| Formula | Space group | Functional | Product of resistivity and electron mean free path along the least favourable axis [×10⁻¹⁶ Ω m²] |
|---|---|---|---|
| orthorhombic Ca$_{4}$Ag$_{3}$Zn | Pmm2, #25 | r²SCAN | 23.6 |